First-principles data

## V12Fe5B2 (space group Cmmm, #65)
r2SCAN meta-GGA results
unit cell volume (38 atoms): 458.7 Å³

## PtPb4 (space group P4/nbm, #125)
GGA-PBEsol results
unit cell volume (Z = 2): 266.6 Å³